According to r2SCAN+rVV10, C10H18N8O14U (P-1, No. 2) has a conduction-band density-of-states effective mass of 34 mₑ, a Nc at 300 K of 5.1e+21 cm^-3, a splitting between the lowest and second-lowest conduction bands of 0.03 eV, a hole effective mass of 27 mₑ, a DOS effective mass m*_DOS (holes) of 16 mₑ and an effective density of states in the valence band at 300 K of 1.6e+21 cm^-3.
According to r2SCAN+rVV10 and r2SCAN, PrOI (P4/nmm) has a conduction-band Fröhlich electron–phonon coupling constant of 3.26, a binding energy of the electron polaron of 117 meV, an electron polaron effective mass of 3.2 mₑ, a Fröhlich coupling constant α for holes of 2.96, an E_bind of the hole polaron of 105 meV and a hole polaron effective mass of 2.0 mₑ.
According to DFT (r2SCAN), La2PtGa7 (P-4m2, No. 115) has a lightness in the CIE L*a*b* color space of 83, an a* of 0.00, a yellowness (b*) of 4 and a chroma in the CIE L*a*b* colour space of 4.
At the DFT (r2SCAN) level, Ca2Mg5Ag5 (Pmmm) shows an imaginary dielectric function ε2 (interband only) at 0.5 eV of 80, an imaginary dielectric function ε2 (interband only) at 0.75 eV of 39, an imaginary dielectric function ε2 (interband only) at 1 eV of 22, an imaginary dielectric function ε2 (interband only) at 1.25 eV of 16, an imaginary dielectric function ε2 (interband only) at 1.5 eV of 11 and an imaginary dielectric function ε2 (interband only) at 2 eV of 5.7.
At the DFT (r2SCAN) level, Mg8Ag3In3 (P4/mmm, No. 123) (spin-orbit: if heavy) shows a phonon-limited resistivity at 300 K along the most conductive direction (r2SCAN, with any spin-orbit correction) of 6.94 uOhm cm, a resistivity anisotropy ρ_max/ρ_min (r2SCAN, with any spin-orbit correction) of 2.11, an electrical resistivity due to phonon scattering at 77 K in the Ziman approximation, using r2SCAN with any correction for spin-orbit interaction of 1.61 uOhm cm, a relative increase in electron-phonon resistivity with temperature at 300 K in r²SCAN (spin-orbit correction included, if any) of 0.352 % per K, an electron transport relaxation time τtr at 300 K (Drude model, r2SCAN, incl. any SOC correction) of 11.1 fs and a Drude plasma energy at the r2SCAN level, with any correction for the spin-orbit interaction of 7.23 eV.
According to DFT (r2SCAN), ScCuZn2 (Cmcm) has an average net Bader charge per Sc atom of 1.55 e, an average net Bader charge per Cu atom of -0.79 e and an average net Bader charge per Zn atom of -0.38 e.
At the r2SCAN+rVV10 level, 3R-MoTe2 (R3m) (at 600 K) shows a lattice thermal conductivity of 8.9 W/(m·K), a κL (isotopically pure) of 9.1 W/(m·K), a lattice thermal conductivity κL for 100 nm grains of 5.5 W/(m·K), a lattice contribution to the thermal diffusivity of 5.6 mm²/s, a volumetric heat capacity at constant volume of 1.58 MJ/(m³ K) and a heat-capacity-weighted anharmonic phonon linewidth as a percentage of frequency of 0.89.
According to r2SCAN+rVV10, Sr4GeTe5 (I4, No. 79) has a phonon cut-off frequency ν_max of 177 cm⁻¹, a highest Γ-point LO phonon wavenumber of 177 cm⁻¹, a mean vibrational frequency of 96 cm⁻¹, a TD derived from the average phonon frequency of 184 K, a max. phononic bandgap width of 0 cm⁻¹ and an E_ZPE of 17.8 meV atom⁻¹.
At the DFT (r2SCAN) level, Ti6CrRu5 (Immm, No. 71) shows a T_Curie of 298 K, a molecular-field ordering temperature of 369 K, a ΘCW of 369 K and a magnon bandwidth W of 200 meV.
At the r2SCAN+rVV10 level, C28H18Eu2N4O16S2 (P-1) shows an elastic constant C24 of -8.2 GPa, an elastic constant C25 of 4.8 GPa, an elastic constant C26 of -12.5 GPa, an elastic constant C34 of -3.7 GPa, an elastic constant C35 of -6.6 GPa and an elastic constant C36 of 2.4 GPa.
According to DFT (r2SCAN), Sn2Ge2O7 (P-1, No. 2) has an elastic constant C11 of 187 GPa, an elastic constant C12 of 38.2 GPa, an elastic constant C13 of 47.8 GPa, an elastic constant C22 of 166 GPa, an elastic constant C23 of 46.1 GPa and an elastic constant C33 of 146 GPa.
At the r2SCAN+rVV10 level, the 121Sb nuclear gamma resonance (NGR) spectrum of CaAuSb (R3m, No. 160) shows an average isomer shift relative to InSb of 0.95 mm/s.